Simulation summary

formula & symmetry & case & theory & result \\
\hline
Ba$_4$Nb$_2$O$_9$ & No. 150 & temperature: 300 & r2SCAN & lattice thermal conductivity in its best direction at 300 K by the Boltzmann equation in r2SCAN 1.58 W/(m K); mean lattice thermal conductivity with one isotope of each element at 300 K by the Boltzmann equation in r2SCAN 1.48 W/(m K); share of the heat-carrying phonons' scattering that is by four-phonon collisions at 300 K by the Boltzmann equation in r2SCAN 9.2 %; free path beyond which half of the heat is carried at 300 K by the Boltzmann equation in r2SCAN 32.0 nm; lattice thermal conductivity along a at 300 K by the Boltzmann equation in r2SCAN 1.41 W/(m K); lattice thermal conductivity along b at 300 K by the Boltzmann equation in r2SCAN 1.41 W/(m K) \\
actinium(III) oxide & No. 164 & temperature: 300 & r2SCAN & lattice thermal conductivity in its best direction at 300 K by the Boltzmann equation in r2SCAN 3.79 W/(m K); mean lattice thermal conductivity with one isotope of each element at 300 K by the Boltzmann equation in r2SCAN 3.65 W/(m K); share of the heat-carrying phonons' scattering that is by four-phonon collisions at 300 K by the Boltzmann equation in r2SCAN 16.0 %; free path beyond which half of the heat is carried at 300 K by the Boltzmann equation in r2SCAN 13.1 nm; lattice thermal conductivity along a at 300 K by the Boltzmann equation in r2SCAN 3.79 W/(m K); lattice thermal conductivity along b at 300 K by the Boltzmann equation in r2SCAN 3.79 W/(m K) \\
MgAl$_{10}$O$_{16}$ & No. 160 & - & r2SCAN & lattice thermal conductivity in its best direction at 300 K by the Boltzmann equation in r2SCAN 26.04 W/(m K) \\
chalcopyrite silver indium telluride & - & - & r2SCAN & lattice thermal conductivity in its best direction at 300 K by the Boltzmann equation in r2SCAN 2.01 W/(m K) \\
YAlSe$_3$ & No. 14 & temperature: 300 & r2SCAN & lattice thermal conductivity in its best direction at 300 K by the Boltzmann equation in r2SCAN 0.95 W/(m K); mean lattice thermal conductivity with one isotope of each element at 300 K by the Boltzmann equation in r2SCAN 0.90 W/(m K); share of the heat-carrying phonons' scattering that is by four-phonon collisions at 300 K by the Boltzmann equation in r2SCAN 17.0 %; free path beyond which half of the heat is carried at 300 K by the Boltzmann equation in r2SCAN 11.2 nm; lattice thermal conductivity along a at 300 K by the Boltzmann equation in r2SCAN 0.86 W/(m K); lattice thermal conductivity along b at 300 K by the Boltzmann equation in r2SCAN 0.95 W/(m K) \\
Hg$_2$BeTe$_3$ & No. 9 & temperature: 300 & r2SCAN & lattice thermal conductivity in its best direction at 300 K by the Boltzmann equation in r2SCAN 0.88 W/(m K); mean lattice thermal conductivity with one isotope of each element at 300 K by the Boltzmann equation in r2SCAN 0.78 W/(m K); share of the heat-carrying phonons' scattering that is by four-phonon collisions at 300 K by the Boltzmann equation in r2SCAN 26.9 %; free path beyond which half of the heat is carried at 300 K by the Boltzmann equation in r2SCAN 85.5 nm; lattice thermal conductivity along a at 300 K by the Boltzmann equation in r2SCAN 0.76 W/(m K); lattice thermal conductivity along b at 300 K by the Boltzmann equation in r2SCAN 0.70 W/(m K) \\
LiZn$_2$InS$_4$ & No. 121 & - & r²SCAN+rVV10 & lattice thermal conductivity in its best direction at 300 K by the Boltzmann equation in r2SCAN 13.16 W/(m K) \\
Rb$_2$Pt$_3$S$_4$ & No. 69 & temperature: 300 & r2SCAN & lattice thermal conductivity in its best direction at 300 K by the Boltzmann equation in r2SCAN 3.49 W/(m K); mean lattice thermal conductivity with one isotope of each element at 300 K by the Boltzmann equation in r2SCAN 2.24 W/(m K); share of the heat-carrying phonons' scattering that is by four-phonon collisions at 300 K by the Boltzmann equation in r2SCAN 19.8 %; free path beyond which half of the heat is carried at 300 K by the Boltzmann equation in r2SCAN 10.5 nm; lattice thermal conductivity along a at 300 K by the Boltzmann equation in r2SCAN 3.49 W/(m K); lattice thermal conductivity along b at 300 K by the Boltzmann equation in r2SCAN 2.81 W/(m K) \\
InSCl & Pmmn & temperature: 300 & r²SCAN+rVV10 & lattice thermal conductivity in its best direction at 300 K by the Boltzmann equation in r2SCAN 8.71 W/(m K); mean lattice thermal conductivity with one isotope of each element at 300 K by the Boltzmann equation in r2SCAN 5.00 W/(m K); share of the heat-carrying phonons' scattering that is by four-phonon collisions at 300 K by the Boltzmann equation in r2SCAN 11.0 %; free path beyond which half of the heat is carried at 300 K by the Boltzmann equation in r2SCAN 37.7 nm; lattice thermal conductivity along a at 300 K by the Boltzmann equation in r2SCAN 8.71 W/(m K); lattice thermal conductivity along b at 300 K by the Boltzmann equation in r2SCAN 5.10 W/(m K) \\